DFT results

We ran r2SCAN+D3(BJ) on ZrTeS4 (P2/m) and found that its unit cell volume is 142.1 Å³, its number of formula units Z is 1 and its volume per atom is 23.69 Å³.
When Ru3Rh (Pm-3m) is calculated with PET-OMAD-S (machine-learned potential), the volume of the conventional unit cell is 53.50 Å³ and the number of atoms in the cell is 4.
When yttrium americium sulfide (Y3AmS6) (P21/m) is calculated with r2SCAN, the cell volume V (20 atoms) is 472.2 Å³.
When the V-Sn compound V2Sn (I4/mmm) is calculated with r2SCAN, the volume of the conventional unit cell (Z = 2) is 94.00 Å³.
We ran r2SCAN+rVV10 on barium aluminum selenide (Ba5Al2Se8) (Cmce) and found that its volume of the unit cell is 3583 Å³ and its number of formula units Z is 8.
When the Yb-Cu-In compound YbCuIn5 (P4/mmm) is calculated with PBEsol, the unit cell volume is 157.1 Å³ and the number of atoms in the cell is 7.
We ran r2SCAN on CaAgAsO4 (Pnma) and found that its cell volume (28 atoms) is 413.6 Å³.
When TiCoAl2 (R3m) is calculated with EAM (force field) (remark: doubtful: it relaxed to a cell whose proportions differ from the given one's by over 8%), the volume of the unit cell (hexagonal axes) is 186.3 Å³, the number of formula units Z is 3 and the volume per atom is 15.53 Å³.
We ran HSE06 on Sc4SnC2Se (P-6m2) and found that its unit cell volume (8 atoms) is 138.3 Å³.
When the Ti-V-Cu compound Ti2V2Cu3 (P3m1) is calculated with PBEsol, the unit cell volume (Z = 1) is 91.98 Å³ and the volume per atom is 13.14 Å³.
When Cs3Tl(SO4)2 (P-3m1) is calculated with r2SCAN, the unit cell volume is 279.6 Å³, the number of formula units Z is 1 and the volume per atom is 19.97 Å³.
We ran MACE-MPA-0 (machine-learned potential) on cesium lithium silver bromide (Cs2LiAgBr4) (P4mm) and found that its unit cell volume (8 atoms) is 295.4 Å³.
When 3R-Nb2CS2 is calculated with PBE+D3(BJ), the volume of the unit cell (hexagonal axes) is 228.7 Å³ and the number of formula units Z is 3.
When the Ta-Ag-Pt compound TaAg5Pt3 (Imm2) is calculated with EAM (force field), the unit-cell volume (Z = 2) is 289.9 Å³.
We ran PET-OMat-S (machine-learned potential) on hafnium titanium oxide (HfTi3O8) (Cmmm) and found that its unit cell volume is 268.5 Å³, its number of atoms in the cell is 24 and its volume per atom is 11.19 Å³.
When Mn2CoFeGe2 (P-6m2) is calculated with MACE-MPA-0 (machine-learned potential), the volume of the unit cell (Z = 1) is 75.39 Å³ and the volume per atom is 12.56 Å³.
When tungsten aluminum gallium carbide (W6AlGa2C3) (Cm) is calculated with HSE06, the unit cell volume is 310.4 Å³, the number of formula units Z is 2 and the volume per atom is 12.93 Å³.
When rock salt calcium monoselenide is calculated with r2SCAN, the conventional cell volume (Z = 4) is 209.9 Å³.
We ran PBEsol on GeSiCSn (P3m1) and found that its conventional cell volume is 73.60 Å³ and its number of atoms in the cell is 4.
We ran r2SCAN on NiRh12Ir3 (P4/mmm) and found that its unit cell volume is 218.4 Å³, its number of atoms in the cell is 16 and its volume per atom is 13.65 Å³.
When the Hf-Cr-Pt compound HfCr2Pt9 (P4/mmm) is calculated with r2SCAN, the volume of the conventional unit cell (Z = 1) is 183.1 Å³.
We ran r2SCAN+U on magnesium iron oxide (Mg3FeO4) (C2/m) and found that its unit cell volume is 305.9 Å³, its number of formula units Z is 4 and its volume per atom is 9.560 Å³.
When CuPt-ordered InGaSb2 is calculated with PBE, the unit cell volume (hexagonal axes, 12 atoms) is 399.3 Å³.
We ran PBEsol on the Hf-Ru compound Hf5Ru3 (P4/mmm) and found that its unit-cell volume is 140.6 Å³, its number of formula units Z is 1 and its volume per atom is 17.58 Å³.
When K2NiF4-type Rb2ZnF4 (I4/mmm) is calculated with PET-MAD-S 1.6 (machine-learned potential), the cell volume (Z = 2) is 232.8 Å³.
We ran r2SCAN+D3(BJ) on In2Te (P-3m1) and found that its cell volume V is 91.75 Å³ and its number of atoms in the cell is 3.
When the In-Sn compound InSn (Pm-3m) is calculated with revPBE, the unit-cell volume (2 atoms) is 57.17 Å³ and the volume per atom is 28.59 Å³.
We ran HSE06+D3 on gallium bismuth sulfide (GaBiS) (C2/m) and found that its unit-cell volume is 333.8 Å³ and its number of atoms in the cell is 12.
We ran PBEsol on dysprosium manganese silicide (DyMn2Si2) (I4/mmm) and found that its volume of the unit cell (10 atoms) is 150.4 Å³.
When the Zr-Pt-Ga compound ZrPtGa (Pnma) is calculated with r2SCAN, the unit cell volume is 211.1 Å³ and the number of atoms in the cell is 12.
When gold tin antimonide (Au3Sn2Sb2) (Cm) is calculated with PBEsol, the cell volume (14 atoms) is 324.1 Å³ and the volume per atom is 23.15 Å³.
We ran PET-OMat-S (machine-learned potential) on Ba2Cu2Cr2TeS5 (Pm) and found that its unit cell volume is 267.4 Å³, its number of formula units Z is 1 and its volume per atom is 22.28 Å³.